Calculated properties

compound & space group & functional & result \\
\hline
trigonal Zr₂SSeTe₂ & P3m1 & LDA & volume of the unit cell 150.0 Å³; number of atoms in the cell 6 \\
trigonal AlSiTe₃ & P3̄1m & rVV10 & unit cell volume 299.2 Å³; number of atoms in the cell 10; volume per atom 29.92 Å³ \\
orthorhombic strontium molybdate(IV) & Ibam & r²SCAN+U & volume of the conventional unit cell 257.4 Å³; number of formula units Z 4; volume per atom 12.87 Å³ \\
orthorhombic Mn₂Pt₅Ga & Pbam & r²SCAN & volume of the conventional unit cell 237.9 Å³; number of atoms in the cell 16; volume per atom 14.87 Å³ \\
monoclinic Ti₅O₆ & Cm & r²SCAN+U & volume of the conventional unit cell (22 atoms) 234.5 Å³ \\
monoclinic Pd₃IrTe₆ & Cm & MACE-MPA-0 (machine-learned potential) & volume of the unit cell 497.0 Å³; number of formula units Z 2; volume per atom 24.85 Å³ \\
rhombohedral CoNiSi₄ & R3̄m & PET-OMat-S (machine-learned potential) & unit cell volume (hexagonal axes) 467.1 Å³; number of formula units Z 6 \\
TiTaCo2Si2 & Amm2 & r²SCAN & conventional cell volume 155.5 Å³; number of atoms in the cell 12 \\